DFT results

[r2SCAN+rVV10] PSi3Te4Y8 (space group No. 166): unit cell volume (hexagonal axes) = 1289 Å³, number of formula units Z = 3